First-principles data

formula & space group & case & method & remark & result \\
\hline
Ba3CaRu2O9 & P-3m1 & neutral Ca vacancy, Ca-rich & DFT (r2SCAN) & - & unrelaxed formation energy 8.53 eV; change of net moment 0.0 μB \\
antiperovskite Mn$_3$ZnN & - & neutral Mn vacancy (V$_{\mathrm{Mn}}$), in the manganese-rich limit & DFT (r2SCAN) & - & unrelaxed formation energy 1.09 eV; change of net moment 3.9 μB \\
α-magnesium orthosilicate & - & neutral O vacancy (V$_{\mathrm{O}}$), O-rich growth conditions, 4c site at fractional coordinates (0.41, 0.25, 0.27) & DFT (r2SCAN) & - & unrelaxed formation energy 6.71 eV; change of net moment 0.0 μB \\
LaNi5Sn & P63/mmc & neutral Sn vacancy, Sn-rich & DFT (r2SCAN) & ends as Ni on Sn's site beside a vacancy of Ni & unrelaxed formation energy 3.02 eV; change of net moment 0.7 μB \\
AgBS$_2$ & #161 & neutral Ag vacancy (V$_{\mathrm{Ag}}$), in the silver-rich limit & DFT (r2SCAN) & - & unrelaxed formation energy 1.09 eV \\
Ba$_4$GaSbO$_8$ & #65 & neutral Sb vacancy (V$_{\mathrm{Sb}}$), in the antimony-rich limit & DFT (r2SCAN) & - & unrelaxed formation energy 12.87 eV; change of net moment 1 μB \\
Y5ScN6 & C2/m & neutral N vacancy, site 8j at 0.24 0.34 0.75, N-rich & DFT (r2SCAN) & - & unrelaxed formation energy 3.89 eV \\
La$_4$Pt$_2$Ag$_5$ & #10 & neutral Pt vacancy (V$_{\mathrm{Pt}}$), in the platinum-rich limit & DFT (r2SCAN) & - & unrelaxed formation energy 2.51 eV; change of net moment 0.0 μB \\
CaIrO$_4$ & #4 & neutral Ca vacancy (V$_{\mathrm{Ca}}$), in the calcium-rich limit & DFT (r2SCAN) & - & unrelaxed formation energy 9.18 eV; change of net moment 0.1 μB \\
ScFeB4 & Pbam & neutral Sc vacancy, Sc-rich & DFT (r2SCAN) & - & unrelaxed formation energy 5.18 eV; change of net moment 0.0 μB \\
LaAuAl & Pnma & neutral Au vacancy, Au-rich & DFT (r2SCAN) & ends as Al on Au's site beside a vacancy of Al & unrelaxed formation energy 2.93 eV \\
Y$_3$Rh$_3$Ga$_8$ & #71 & neutral Y vacancy (V$_{\mathrm{Y}}$), under Y-rich growth conditions, 2a site at x = 0, y = 0, z = 0 & DFT (r2SCAN) & - & unrelaxed formation energy 3.91 eV; change of net moment 0.0 μB \\